r2SCAN-L run on Hf₄PtCu [P4/mmm] finished: conventional cell volume (6 atoms) = 114.4 Å³
HSE06 run on HgS [Pm-3m] finished: unit cell volume (2 atoms) = 40.12 Å³, volume per atom = 20.06 Å³
TPSS run on RbSnBr3 [Pm-3m] finished: unit-cell volume (Z = 1) = 201.7 Å³, volume per atom = 40.34 Å³
rVV10 run on C₆F₈O₄ [P-1] finished: conventional cell volume (18 atoms) = 213.5 Å³
BEEF-vdW run on MgO [I4/m] finished: unit cell volume = 233.0 Å³, number of atoms in the cell = 16, volume per atom = 14.56 Å³
HSEsol run on RbCrF₆ [R-3] finished: unit-cell volume (hexagonal axes) = 370.7 Å³, number of atoms in the cell = 24, volume per atom = 15.44 Å³
r²SCAN run on CdHgTe₂ [R3m] finished: cell volume V (hexagonal axes) = 425.0 Å³, number of atoms in the cell = 12, volume per atom = 35.41 Å³
r2SCAN+U+rVV10 run on Rb₂NaCrCl₆ [Fm-3m] finished: unit cell volume = 1016 Å³, number of formula units Z = 4
r²SCAN run on BaPdNiGa [R3m] finished: volume of the conventional unit cell (hexagonal axes, Z = 3) = 268.6 Å³
r²SCAN run on MoW₃O₁₂ [Pm] finished: cell volume = 224.1 Å³, number of atoms in the cell = 16
PBEsol run on Ag₂In₅ [C2/m] finished: cell volume V = 314.0 Å³, number of formula units Z = 2
r²SCAN run on VCr [Fd-3m] finished: unit cell volume = 198.2 Å³, number of formula units Z = 8